Cu4TiGeSe3S3 in Cm, 1 + 1 superlattice | optPBE-vdW (remark: doubtful: it includes the strain energy of another functional's geometry) | energy of formation -0.52 eV per atom